Formula & Space group & System & Functional & Remark & Result \\
\hline
Heusler TaCo2Al & - & under biaxial strain of -2.25% in the (001) plane, other dimensions fixed & SevenNet-0 (machine-learned potential) & - & strain energy per atom 15.70 meV atom⁻¹; average in-plane normal stress (+ tensile, − compressive) -9.049 GPa \\
hexagonal LaNi3Ge2(10-12) surface & P63/mmc & treated as non-magnetic & r2SCAN meta-GGA & - & electron work function 3.89 eV \\
orthorhombic SiAs2 & Pbam & at 300 K & r2SCAN+rVV10 & - & cubic anharmonic force as a percentage of the harmonic force at classical thermal displacements 14; 100 × τ_4ph⁻¹/τ_total⁻¹ for heat-carrying modes 7; coherence contribution to lattice thermal conductivity in percent 0.00 \\
tetragonal La4RuAg3 & P4/mmm & - & r2SCAN meta-GGA & - & DOS at the Fermi level 0.84 per eV per atom \\
orthorhombic BaCuSn2 & Cmcm & - & r2SCAN meta-GGA & - & plasma frequency ω_p 4.07 eV; Fermi velocity v_F (rms) 6.49 ×10⁵ m/s; ρλ 20.6 ×10⁻¹⁶ Ω m²; smallest intraband plasma frequency 2.64 eV; plasma frequency along the direction where it is highest 4.78 eV; ρλ product along the best axis 15.3 ×10⁻¹⁶ Ω m² \\
cubic SrCu4Au3O12 & Im-3 & - & r2SCAN meta-GGA & metallic, and in good metals electrons carry most of the heat & ratio of bulk modulus to shear modulus 2.17; longitudinal acoustic velocity 5.76 km/s; shear-wave speed c_s 3.08 km/s; average sound velocity 3.44 km/s; T_D 467 K; glass limit of κ_lat 1.4 W m-1 K-1 \\
Li2MnSnO4 & I-4m2 & - & HSE06 hybrid DFT & - & largest sphere-integrated Mn moment magnitude 4.18 Bohr magnetons \\
R-3 CaSnO3(10-14) on F-43m ScPdSb(110) & - & - & r2SCAN+rVV10 with HSE06 band edges & - & barrier height for holes going from CaSnO3 to ScPdSb -4.29 eV; barrier height for electrons going from ScPdSb to CaSnO3 0.115 eV \\